Simulation summary

Formula	Space group	Method	Remark	Result
Sc2PtGa3	P3m1	HISS	-	volume of the conventional unit cell (Z = 1) 107.3 Å³; volume per atom 17.89 Å³
PbMg₆Se₈	#225	r2SCAN+rVV10	-	volume of the conventional unit cell 1316 Å³; number of atoms in the cell 60; volume per atom 21.94 Å³
TiCl₄	#14	GGA-PBE	it relaxed far from the starting structure	volume of the conventional unit cell (20 atoms) 836.0 Å³
GeSiO4	P63	MACE-MPA-0 (machine-learned potential)	-	volume of the conventional unit cell 206.1 Å³; number of formula units Z 2; volume per atom 17.18 Å³